First-principles data

At the DFT-r2SCAN level, Sr2CoZnO2Se2 [P3m1] (remark: not the ground state) shows a unit cell volume (Z = 1) of 163.1 Å³. At the DFT-r2SCAN level, AsN<sub>2</sub>PV<sub>4</sub> [P-6m2] shows a unit cell volume (Z = 1) of 92.24 Å³. At the DFT-PBEsol level, CaCl<sub>5</sub>V [C2/c] shows a unit cell volume (Z = 4) of 695.6 Å³. At the PET-OMat-S (machine-learned potential) level, CoIn3Ni4 [P4/mmm] shows a unit cell volume of 115.3 Å³ and a number of formula units Z of 1.